alpha-quartz SiO2 (P3221), S on O's site next to a vacancy of O
functional: HSE06
remark: S_O–v_O(+2) has rearranged away from the named sites; S_O–v_O(+2) may not be converged
E$_{b}$ for ($\mathrm{S_{O}}$–$\mathrm{Va_{O}}$)$^{••}$ from $\mathrm{S_{O}}^{×}$ + $\mathrm{Va_{O}}^{••}$ (energy cost of separating the pair): 0.87 eV

monoclinic gallia, complex of a substitutional sulfur impurity at the oxygen site and a substitutional silicon impurity at the gallium site
functional: HSE06
E$_{b}$ for ($\mathrm{S_{O}}$–$\mathrm{Si_{Ga}}$)$^{•••}$ from $\mathrm{S_{O}}^{••}$ + $\mathrm{Si_{Ga}}^{•}$ (energy cost of separating the pair): -1.22 eV
E$_{b}$ for ($\mathrm{S_{O}}$–$\mathrm{Si_{Ga}}$)$^{•}$ from $\mathrm{S_{O}}^{×}$ + $\mathrm{Si_{Ga}}^{•}$ (energy cost of separating the pair): -0.49 eV

ZB gallium monoarsenide, complex of a substitutional oxygen impurity at the arsenic site and a substitutional selenium impurity at the arsenic site
functional: HSE06
remark: the host may rearrange around O_As–Se_As(0); the host may rearrange around O_As(-1)
E$_{b}$ for Fermi level at the conduction band minimum (energy cost of separating the pair): 0.86 eV